Calculated properties

At the SevenNet-l3i5 (machine-learned potential) level, AuEu2Pt (Fm-3m) shows a unit cell volume (16 atoms) of 403.0 Å³.
At the r2SCAN+U level, CrO12Ru2Sr6 (C2/m) shows a unit cell volume (Z = 2) of 569.5 Å³.
According to DFT-PBEsol, FeCoSi (P63/mmc) has a unit cell volume (6 atoms) of 63.90 Å³.
According to DFT-r2SCAN, Ni2Pb7Sn (C2) has a unit cell volume of 541.5 Å³, a number of formula units Z of 2 and a volume per atom of 27.08 Å³.
At the DFT-r2SCAN level, cubic antiperovskite BiCa3N shows a unit cell volume of 117.3 Å³ and a number of atoms in the cell of 5.
At the DFT-r2SCAN level, Ba2CuOsO6 (I4/mmm) shows a unit cell volume of 266.8 Å³ and a number of formula units Z of 2.
According to DFT-r2SCAN, GaLiNiRu (F-43m) has a unit cell volume (16 atoms) of 193.9 Å³.
According to DFT-HSE06, CaSSeSn (Pmm2) has a unit cell volume of 102.9 Å³ and a number of formula units Z of 1.
At the WC level, LiRhSiZr (F-43m) shows a unit cell volume of 230.9 Å³, a number of atoms in the cell of 16 and a volume per atom of 14.43 Å³.
At the DFT-r2SCAN level, Hf3TaC4 (P4/mmm) shows a unit cell volume (Z = 1) of 96.73 Å³.
According to DFT-PBEsol, AgBr6CaLiPb (R3) has a unit cell volume (hexagonal axes, Z = 3) of 862.1 Å³ and a volume per atom of 28.74 Å³.
According to DFT-r2SCAN, MoRu6 (C2/m) has a unit cell volume of 194.6 Å³ and a number of atoms in the cell of 14.
According to PET-OMAD-S (machine-learned potential), InAl3P4 (I-42m) has a unit cell volume (16 atoms) of 344.8 Å³.
At the DFT-PBEsol level, I3P3Pt4Tl2 (P3m1) shows a unit cell volume of 275.2 Å³ and a number of formula units Z of 1.
At the PET-OMat-S (machine-learned potential) level, MoPt2Si3 (Pmc21) shows a unit cell volume (Z = 2) of 179.9 Å³ and a volume per atom of 14.99 Å³.
At the DFT-r2SCAN level, HgPa (P-6m2) shows a unit cell volume (2 atoms) of 48.10 Å³.
According to rev-vdW-DF2, S2Ti (P6_3mc) has a unit cell volume of 114.9 Å³ and a number of formula units Z of 2.
According to DFT-r2SCAN, Al3La2LuO9 (P3m1) has a unit cell volume of 180.4 Å³ and a number of formula units Z of 1.
According to vdW-DF2, Ag4CaMg2 (I4/mmm) has a unit cell volume of 311.5 Å³ and a number of formula units Z of 2.
According to DFT-PBEsol, BaCr2O6Sr (Fm-3m) (remark: not the ground state) has a unit cell volume of 456.8 Å³, a number of formula units Z of 4 and a volume per atom of 11.42 Å³.
According to PET-OMat-S (machine-learned potential), ZrTiGe2 (Pmn21) has a unit cell volume of 141.4 Å³, a number of formula units Z of 2 and a volume per atom of 17.67 Å³.
At the DFT-r2SCAN level, K2LiSb (Cmcm) shows a unit cell volume (Z = 4) of 569.8 Å³ and a volume per atom of 35.61 Å³.
According to DFT-r2SCAN, FeHf4P (P4/mcc) has a unit cell volume (Z = 2) of 216.5 Å³.
At the DFT-HSE06 level, CsNa2Se4V (I-42m) shows a unit cell volume of 515.6 Å³ and a number of atoms in the cell of 16.